Calculated properties

We ran r²SCAN on Cs1 H6 Li2 N3 in Cmcm and found that its magnetic moment per formula unit is 0.00 μB.
We ran optB86b-vdW on Fe2 Pt1 in R32 (remark: another spin order may be lower) and found that its magnetic moment per formula unit is 5.60 μB.
When BaAuFeF6 in C2 is calculated with MVS (remark: another spin order may be lower), the magnetic moment per formula unit is 5.00 μB.
We ran vdW-DF-C09 on FePd in P3m1 (remark: another spin order may be lower) and found that its magnetic moment per formula unit is 3.12 μB.